First-principles data

| Crystal | Space group | Functional | Result |
|---|---|---|---|
| Ra2AmIrO6 | Fm-3m, #225 | DFT-r2SCAN | formation energy relative to the convex hull 3 meV per atom; E_coh 5.35 eV atom⁻¹; DOS at the Fermi level 0.22 per eV per atom; bare electronic specific heat coefficient γ 5.2 mJ/(mol K²); crystallographic density Dx 10.63 g cm⁻³; ΔHf (incl. SOC) -2.462 eV atom⁻¹ |
| SrMnO2I | Cmcm, #63 | r²SCAN+U | lattice vibrational entropy at 50 K 21.0 J/(mol K); lattice vibrational entropy at 100 K 55.0 J/(mol K); lattice vibrational entropy at 200 K 108.5 J/(mol K); lattice vibrational entropy at 298 K 147.5 J/(mol K); lattice vibrational entropy at 600 K 226.5 J/(mol K); lattice vibrational entropy at 1000 K 288.0 J/(mol K) |